Simulation summary

* CuO6Pd3 (space group R3): DFT (r2SCAN) ΔHf -0.47 eV per atom
* CHfMn2N4 (space group P2/c): DFT (r2SCAN) ΔHf -0.79 eV per atom
* H2HfSe (space group R3m): DFT (r2SCAN) ΔHf -0.88 eV per atom
* Ba2S6TiZr (space group Fm-3m): MACE-MPA-0 (machine-learned potential) ΔHf -1.69 eV per atom
* BeBr2 (space group Ibam): hybrid DFT (HSE06) ΔHf -1.17 eV per atom [observed: formation enthalpy = -356 kJ/mol (298 K)]
* CoMoN2 (space group P63/mmc), non-spin-polarized: DFT (r2SCAN) ΔHf -0.24 eV per atom
* Co5FeGa2 (space group P4/mmm): r2SCAN+rVV10 ΔHf -0.19 eV per atom
* MoRh6V3 (space group P21/m): DFT (r2SCAN) ΔHf -0.36 eV per atom
* Ba2HfO6Tc (space group Fm-3m): DFT (r2SCAN) ΔHf -3.04 eV per atom
* Heusler Pt2ScSn: DFT (r2SCAN) ΔHf -0.93 eV per atom
* CrMoNb (space group Imma): SevenNet-0 (machine-learned potential) ΔHf -0.10 eV per atom
* C16H14N4O4 (space group P21/c): r2SCAN+rVV10 ΔHf -0.20 eV per atom
* Mn4Nb5Ru (space group P4/mmm): DFT (r2SCAN) ΔHf -0.05 eV per atom
* C17H14BrMnN2O4S (space group P-1): r2SCAN+rVV10 ΔHf -0.22 eV per atom
* TcSiO4 (space group Cmmm): DFT (r2SCAN) ΔHf -2.22 eV per atom
* NiPdSiY2 (space group Imm2): PET-OMat-S (machine-learned potential) ΔHf -0.77 eV per atom
* FeGa2Ni12Sb (space group I4/mmm): DFT (r2SCAN) ΔHf -0.19 eV per atom
* Ca3Ga4Sr3 (space group Amm2): DFT (r2SCAN) ΔHf -0.37 eV per atom
* Sc4Pd3Au2 (space group C2/m): DFT (r2SCAN) ΔHf -0.82 eV per atom
* C2H12B2N2 (space group P21/c): r2SCAN+rVV10 ΔHf -0.25 eV per atom
* AlGaIn4N6 (space group P3m1): PET-OMAD-S+D3(BJ) (machine-learned potential) ΔHf -0.34 eV per atom
* Au3CuIn (space group Pmmn): hybrid DFT (HSE06) (remark: doubtful: it includes the strain energy of another functional's geometry) ΔHf -0.09 eV per atom
* In2NiSn3 (space group I4cm), non-spin-polarized: r2SCAN+rVV10 ΔHf 0.04 eV per atom
* P5Sn4 (space group C2/m): MS-B86bl (remark: doubtful: it includes the strain energy of another functional's geometry) ΔHf 0.21 eV per atom